DFT results

Formula & Space group & System & Method & Result \\
\hline
ordered Cs$_{0.5}$Rb$_{0.5}$LaO$_2$ & P$\bar{6}$m2, #187 & -3% axial strain along [1$\bar{1}$00] at fixed cross-section & DFT-PBEsol & median optical excitation energy 8.466 eV; ΔE vs. the undeformed cell 9.228 meV/atom; applied uniaxial stress (σ > 0 for tension) -4.853 GPa \\
Hg4Se3S & Pm & - & rev-vdW-DF2 & median optical excitation energy 3.456 eV \\
Pb2HgO2Cl2 & C2/m & +2.4% biaxial strain in the (010) plane & rev-vdW-DF2 & median optical excitation energy 5.825 eV; ΔE vs. the undeformed cell 3.142 meV/atom; mean biaxial stress (tension positive) 1.088 GPa \\
Mg2C & Fm-3m & - & DFT (LDA) & median optical excitation energy 4.410 eV \\